DFT results

When CaLuCuZn3As4 [P3m1] (temperature: 900, bands: hse06, carriers: electrons, doping: 19) is calculated with AMSET without the carriers' screening of phonons (r2SCAN's bands fitted to HSE06's, with spin-orbit coupling), the electron POP scattering rate at 900 K (undoped crystal) is 130.3 per ps and the S (AMSET, n_e = 10¹⁹ cm⁻³, T = 900 K) is -423 μV/K.